When WAl [No. 123] is calculated with DFT-PBEsol, the volume of the conventional unit cell is 30.27 Å³ and the number of formula units Z is 1.

When HfSiO4 [No. 115] is calculated with DFT (r2SCAN), the unit cell volume is 60.56 Å³ and the number of formula units Z is 1.

When diamond-cubic Ge [No. 227] is calculated with SCAN, the unit cell volume (8 atoms) is 183.7 Å³.

We ran DFT-PBEsol on LuSF [No. 129] and found that its cell volume is 89.74 Å³ and its number of formula units Z is 2.

When SrCaVO4 [No. 107] is calculated with CHGNet 0.3.0 (machine-learned potential), the unit-cell volume (14 atoms) is 183.4 Å³.

When TiTaGe2Si2 [No. 5] is calculated with DFT-PBEsol, the volume of the unit cell (Z = 2) is 178.3 Å³.

We ran CAM-B3LYP on Cs2Na3LiP2 [No. 6] and found that its volume of the conventional unit cell (8 atoms) is 243.0 Å³.

We ran DFT (r2SCAN) on Np2TcIr3P4 [No. 115] and found that its volume of the unit cell (10 atoms) is 164.3 Å³.